CaCu6Sb2 (space group P4/mmm) / r²SCAN / DOS at the Fermi level (SOC included): 0.31 per eV per atom
Ba2MnSe6Ti (space group P-3m1), +2.25% biaxial strain in the (0001) plane / PBEsol+DMFT (remark: not the ground state) / largest local d moment surviving at long times in the paramagnet: 3.141 μ_B / largest equal-time local magnetic moment of any d shell: 3.380 μ_B
ikunolite (Bi4S3) / r²SCAN+rVV10 / volume-normalized absorption cross section of a small nanosphere in water (400–700 nm): 7.1 μm²/μm³ / volume-normalized absorption cross section of a small nanosphere in water (700–1350 nm): 4.6 μm²/μm³
Nb2PdPt3Ti6 (space group I4mm) / r²SCAN (remark: doubtful: the cell and its end members may not have kept one structure) / excess enthalpy over a mechanical mixture of P4/mmm Ti3NbPd2 and P4/mmm Ti3NbPt2: -8.549 meV per atom
AgK2Sb (space group Cmcm) / r²SCAN+rVV10 / elastic modulus c44: 20.5 GPa / elastic modulus c55: 8.0 GPa / elastic modulus c66: 4.7 GPa
CoNi2Se6 (space group C2/m) / r²SCAN+rVV10 / unscreened Drude plasma frequency ħω_p: 2.71 eV / minimum unscreened ħω_p over polarizations: 1.82 eV / ħω of the lowest plasmon: 20.76 eV / fraction of incident sunlight absorbed by an opaque specimen: 48 % / visible transmittance T_vis at a film thickness of 10 nm: 26 % / hyperbolic window width: 0.00 eV
Fm-3m Pt(111) on P63/mmc Hf(0001), fit 2 / r²SCAN+rVV10 / work of separation: 6.20 J/m² / shortest film–substrate distance: 2.51 Å / contact potential Vc: 1.21 eV
AuBr2Se6 (space group P-1), Te(Br), 1 in 6 / r²SCAN+D3(BJ) / DOS within ~0.4 eV of EF: 0.251 states/eV per atom
BiIn2S6Sb (space group Pmn2_1) / evGW@r²SCAN / calculated lowest direct bandgap: 2.697 eV
beta-In2S3, Vac(In)^{×}, site 8e at 0 0.25 0.2, In-rich / r²SCAN / unrelaxed E_form: 5.92 eV / change in net magnetic moment: 1 μ_B
Ca2Ni3IrGa4 (space group P-4m2) / r²SCAN / Ni 3d orbital occupancy per atom: 8.9 / occupied Ni 3d band centre relative to EF: -1.84 eV / Ir 5d orbital occupancy per atom: 8.2 / occupied Ir 5d band centre relative to EF: -2.74 eV / Ga 4s orbital occupancy per atom: 1.3 / occupied Ga 4s band centre relative to EF: -6.73 eV
Li2ScHfPd2In2 (space group P-4m2) / r²SCAN / mean net atomic charge of Li from Bader analysis: 0.83 e / mean net atomic charge of Sc from Bader analysis: 1.51 e / mean net atomic charge of Hf from Bader analysis: 1.43 e / mean net atomic charge of Pd from Bader analysis: -1.76 e / mean net atomic charge of In from Bader analysis: -0.54 e
F4Rb2V (space group I4/mmm) / HSE06 / calculated Eg^dir: 3.34 eV
BCaRh (space group P4/nmm) / r²SCAN+rVV10 / interband ε2 at 0.5 eV: 62 / interband ε2 at 0.75 eV: 42 / interband ε2 at 1 eV: 33 / interband ε2 at 1.25 eV: 20 / interband ε2 at 1.5 eV: 13 / interband ε2 at 2 eV: 11
F2KNO (space group Pnma), Vac(N)^{×}, N-rich / r²SCAN / defect formation enthalpy ΔHf: 3.07 eV
BaIn2Pd3 (space group P6/mmm) / r²SCAN / interband ε2 at 0.5 eV: 34 / interband ε2 at 0.75 eV: 26 / interband ε2 at 1 eV: 23 / interband ε2 at 1.25 eV: 23 / interband ε2 at 1.5 eV: 26 / interband ε2 at 2 eV: 10
C27H28AsI2PPd (space group P1) / r²SCAN+rVV10 / mean net atomic charge of Pd from Bader analysis: 0.04 e / mean net atomic charge of C from Bader analysis: -0.13 e / mean net atomic charge of As from Bader analysis: 0.99 e / mean net atomic charge of P from Bader analysis: 1.84 e / mean net atomic charge of H from Bader analysis: 0.05 e / mean net atomic charge of I from Bader analysis: -0.43 e
Ca12Co7FeO24 (space group P2) / r²SCAN+U / μ0M: 0.024 T
A-La2O3, nearest-neighbor Ge(La)–O(i) pair / r²SCAN (remark: the host may rearrange around Ge_La–O_i(-3)) / metastable (3-/2-) charge transition level above the VBM: 2.17 eV
Na2MgFeF7 (space group Imma) / r²SCAN+U / a-axis hole effective mass: 50 m_e
ReTeSe (space group F-43m) / HSE06 / calculated VBM–CBM gap: 0.63 eV
AlLiP2S6 (space group C2/c) / r²SCAN+rVV10 / phonon cut-off frequency ν_max: 632 1/cm / highest longitudinal-optic mode frequency at the Brillouin zone centre: 632 1/cm / ⟨ωph⟩: 288 1/cm / θD (from mean phonon frequency): 553 K / largest phonon DOS gap: 91 1/cm / zero-point energy: 53.6 meV per atom
As2Cs4Ni (space group R-3m) / r²SCAN+rVV10 shifted to the HSE06 gap / calculated absorption onset relative to the band gap: 0.12 eV / direct absorption edge (α = 10 μm⁻¹): 1.99 eV / maximum theoretical PV efficiency for a 0.5-micrometer-thick absorber (direct absorption only): 24.7 %
cubic Laves phase Co2Y (311) surface (space group Fd-3m) / r²SCAN / WF: 3.32 eV